| Compound | Space group | Theory | Result |
|---|---|---|---|
| cubic Rh₂YCa | Fm3̄m | DFT-r2SCAN | interband contribution to ε2 at 3 eV 7.5; interband contribution to ε2 at 5 eV 9.9 |
| cubic ZnCuMgY | F4̄3m | DFT-r2SCAN | interband contribution to ε2 at 0.5 eV 52; interband contribution to ε2 at 0.75 eV 40; interband contribution to ε2 at 1 eV 28; interband contribution to ε2 at 1.25 eV 23; interband contribution to ε2 at 1.5 eV 18; interband contribution to ε2 at 2 eV 6.1 |